| formula | space group | theory | remark | result |
|---|---|---|---|---|
| NbP | I41md, tetragonal | r²SCAN + SOC | The undoped crystal's own electrons and holes change the coefficient by 10 μV/K or more up to 10²⁰ per cm³ at 300 K, up to 10²⁰ at 600 K and up to 10²¹ at 900 K, and the second set's often at heavier doping and lower temperature too. Those values, of which some even have their sign reversed, hang on the overlap, and on giving electrons and holes the same relaxation time. r2SCAN can close a real gap. HSE06 gives these bands no gap | undoped carriers of each sign (300 K) 5.7e+19 per cm³; undoped carriers of each sign (600 K) 1.4e+20 per cm³; undoped carriers of each sign (900 K) 2.9e+20 per cm³ |
| AuYBaTe2Se | Cmcm, orthorhombic | HSE06 + SOC | - | undoped carriers of each sign (600 K) 3e+14 per cm³; undoped carriers of each sign (900 K) 2.8e+16 per cm³ |
| IrSe2 | Pnma | r²SCAN + SOC | The undoped crystal's own electrons and holes change the coefficient by 10 μV/K or more up to 10²¹ per cm³ at 300 K, up to 10²¹ at 600 K and up to 10²¹ at 900 K, and the second set's often at heavier doping and lower temperature too. Those values hang on the overlap, and on giving electrons and holes the same relaxation time. r2SCAN can close a real gap. HSE06 gives these bands no gap | undoped carriers of each sign (300 K) 5.2e+20 per cm³; undoped carriers of each sign (600 K) 6.9e+20 per cm³; undoped carriers of each sign (900 K) 9.2e+20 per cm³ |
| Si2Se | Cmcm, orthorhombic | r²SCAN + SOC | The undoped crystal's own electrons and holes change the coefficient by 10 μV/K or more up to 10¹⁹ per cm³ at 300 K, up to 10²⁰ at 600 K and up to 10²⁰ at 900 K, and the second set's often at heavier doping and lower temperature too. Those values, of which some even have their sign reversed, hang on the gap, and on giving electrons and holes the same relaxation time. r2SCAN usually makes a gap too narrow. HSE06 gives these bands a gap of 0.50 eV | undoped carriers of each sign (300 K) 3.3e+18 per cm³; undoped carriers of each sign (600 K) 1.6e+19 per cm³; undoped carriers of each sign (900 K) 3.5e+19 per cm³ |
| wurtzite InN | P63mc | HSE06 + SOC | - | undoped carriers of each sign (600 K) 2.7e+16 per cm³; undoped carriers of each sign (900 K) 4.7e+17 per cm³ |